First-principles data

CeHf3O8 (P1, No. 1) by r²SCAN → volume at 300 K 11.92 Å³/atom, density at 300 K 9.33 g/cm³, static bulk modulus 211 GPa, bulk modulus at 0 K 202 GPa, bulk modulus at 300 K 196 GPa, heat capacity at constant pressure at 300 K 236 J/(mol K)